Simulation summary

ZnLaBa2 (space group P4mm, No. 99) | r²SCAN | slope of ln(magnetic moment) vs. ln(volume) 0.36 | bulk modulus 17.4 GPa
Ni6Y12Sb (space group Im-3, No. 204) | r²SCAN | slope of ln(magnetic moment) vs. ln(volume) 10.8 | bulk modulus 59.4 GPa
Pt2EuSi2 (space group I4/mmm, No. 139) | r²SCAN | slope of ln(magnetic moment) vs. ln(volume) -0.06 | bulk modulus 123 GPa
TaFe2 (space group Fd-3m) | r²SCAN | slope of ln(magnetic moment) vs. ln(volume) 1.20 | bulk modulus 198 GPa
TiMnFeAl (space group F-43m) | r²SCAN | slope of ln(magnetic moment) vs. ln(volume) 1.30 | bulk modulus 113 GPa
NiInS2 (space group Cc) | r²SCAN | slope of ln(magnetic moment) vs. ln(volume) 0.40 | bulk modulus 70.7 GPa
RuCu2Ba3O9 (space group P-3m1, No. 164) | r²SCAN | slope of ln(magnetic moment) vs. ln(volume) -1.48 | bulk modulus 126 GPa
AlFe4 (space group I4/m, No. 87) | r²SCAN | slope of ln(magnetic moment) vs. ln(volume) 0.70 | bulk modulus 151 GPa
Fe7Y3B2 (space group R-3m, No. 166) | r²SCAN | slope of ln(magnetic moment) vs. ln(volume) 0.95 | bulk modulus 117 GPa
CoMn3Hf2 (space group R-3m, No. 166) | r²SCAN | slope of ln(magnetic moment) vs. ln(volume) 1.31 | bulk modulus 116 GPa
GaLa4Si3 (space group Pmm2, No. 25) | r²SCAN | slope of ln(magnetic moment) vs. ln(volume) 0.41 | bulk modulus 64.2 GPa
Co3FeSc4 (space group I4/mmm, No. 139) | r²SCAN | slope of ln(magnetic moment) vs. ln(volume) 1.60 | bulk modulus 94.5 GPa
Al5Co6Si (space group Cmmm, No. 65) | r²SCAN | slope of ln(magnetic moment) vs. ln(volume) 2.21 | bulk modulus 192 GPa
RhCrPtO6 (space group P-31c, No. 163) | r²SCAN | slope of ln(magnetic moment) vs. ln(volume) 0.89 | bulk modulus 236 GPa
Ga5Ti2 (space group P4/mbm, No. 127) | r²SCAN | slope of ln(magnetic moment) vs. ln(volume) 2.52 | bulk modulus 103 GPa
MnTaB4 (space group P6/mmm, No. 191) | r²SCAN | slope of ln(magnetic moment) vs. ln(volume) 2.16 | bulk modulus 186 GPa
Ir2MgCa2 (space group Immm, No. 71) | r²SCAN | slope of ln(magnetic moment) vs. ln(volume) 4.16 | bulk modulus 77.6 GPa
V2NiS5 (space group Cmcm, No. 63) | r2SCAN+rVV10 | slope of ln(magnetic moment) vs. ln(volume) 10.8 | bulk modulus 35.1 GPa
Fe3CaSi4O12 (space group C2, No. 5) | r2SCAN+U | slope of ln(magnetic moment) vs. ln(volume) 0.01 | bulk modulus 97.2 GPa
Mn4BiSb3 (space group Pmm2) | r²SCAN | slope of ln(magnetic moment) vs. ln(volume) 0.71 | bulk modulus 47.8 GPa
RuMnCaAs2 (space group I-4m2, No. 119) | r²SCAN | slope of ln(magnetic moment) vs. ln(volume) 0.59 | bulk modulus 68.2 GPa
Ba8Ca (space group I4/mmm) | r²SCAN | slope of ln(magnetic moment) vs. ln(volume) -0.18 | bulk modulus 8.7 GPa
Mn2Rh3Sb (space group P-3m1) | r²SCAN | slope of ln(magnetic moment) vs. ln(volume) 0.12 | bulk modulus 186 GPa
Rh4MnLa2Ge3 (space group P-4m2, No. 115) | r²SCAN | slope of ln(magnetic moment) vs. ln(volume) 0.51 | bulk modulus 133 GPa